Task: estimate the r²SCAN result for PbSrSiO4 (P212121).
Answer: B/G 1.62, longitudinal acoustic velocity 4.58 km s⁻¹, transverse wave speed c_T 2.67 km s⁻¹, mean sound speed 2.96 km s⁻¹, Θ_D 360 K and theoretical minimum κ_L 0.92 W/m·K

Q: What does r²SCAN+rVV10 give for GaLaSe3 (C2/m)?
A: The shear modulus is 25.9 GPa, the modulus of elasticity is 67.2 GPa, the Poisson ratio (ν) is 0.29, the mass density is 5.62 g/cc, the hydrostatic bulk modulus is 52.7 GPa and the universal anisotropy index (5G_V/G_R + K_V/K_R − 6) is 0.66.

Task: estimate the r²SCAN result for YbFr2F4 (I4/mmm).
Answer: unscreened Drude plasma energy 1.32 eV, minimum unscreened plasma energy over polarizations 1.25 eV, position of the lowest plasmon resonance 0.83 eV, onset of interband transitions 8.84 eV, photon-energy span of the clear window above the plasmon 8.00 eV and absorptance averaged over the solar spectrum in the opaque limit 90 %

Q: What does r²SCAN give for AcCeSbO2 (I4mm)?
A: The calculated E_g (with SOC) is 0.00 eV.

Q: What does r²SCAN give for β-Li2SO4 (P21/c)?
A: The vibrational frequency with the highest IR intensity is 1101 1/cm, the maximum IR mode intensity is 697 km/mol, the infrared intensity sum is 3622 km/mol and the highest polar longitudinal optical phonon frequency is 1227 1/cm.

Q: What does r²SCAN give for Cs2In3 (I4/mmm)?
A: The bulk modulus is 17 GPa.

Task: estimate the r²SCAN result for Al2SrGe2 (Pnma).
Answer: interband ε_2 at 0.5 eV 1.5, interband ε_2 at 0.75 eV 1.3, interband ε_2 at 1 eV 1.8, interband ε_2 at 1.25 eV 3.0, interband ε_2 at 1.5 eV 5.2 and interband ε_2 at 2 eV 19

Task: estimate the r²SCAN result for Pd2Nd2O7 (Fd-3m).
Answer: ΔH_f -2.02 eV atom⁻¹